Simulation summary

DFT-HSE06 predicts that Cs2ZrBr5Cl (I4mm) has a calculated minimum vertical gap between the valence and conduction bands of 3.85 eV and a calculated Eg^SOC of 3.75 eV.